Calculations on B6Co21Sn2 (Fm-3m, cubic) (temperature: 300 K) with r²SCAN yield a median free path (heat carriers) of 28 nm, a median speed (heat carriers) of 2.9 km/s and a median lifetime (heat carriers) of 9.4 ps.